According to LDA, In4P3As (space group Amm2) has a volume of 25.6 Å³ per atom.
At the PBEsol level, As3In4P (space group I-42m) shows a volume of 27.5 Å³ per atom.
According to r²SCAN, a random alloy of Co21Ga1.5Ti0.5B6 (space group Fm-3m) has a volume of 9.7 Å³ per atom.
According to r2SCAN+U, MoO15Sr5Ti4 (space group Cmmm) has a volume of 12.1 Å³ per atom.
At the r²SCAN level, AuNb3Ru2 (space group P4/mmm) shows a volume of 16.5 Å³ per atom.
According to r2SCAN+U, Mg14MnO16Zn (space group Pmmm) has a volume of 9.4 Å³ per atom.
According to r²SCAN, Au2GeP2 (space group C2/m) has a volume of 19.4 Å³ per atom.
According to r2SCAN+rVV10, Ga4As2S3 (space group Cmc21) has a volume of 22.5 Å³ per atom.
At the r²SCAN level, Na2ScTiO4 (space group P2/m) (+0.8% biaxial strain in the (001) plane) shows a volume of 11.3 Å³ per atom.
According to r²SCAN, Co3N4Ti2Y (space group P21/m) has a volume of 10.5 Å³ per atom.
According to r²SCAN, Ag5Mg6 (space group Immm) has a volume of 19.2 Å³ per atom.
According to r²SCAN, CNiY (space group P42/mmc) has a volume of 15.1 Å³ per atom.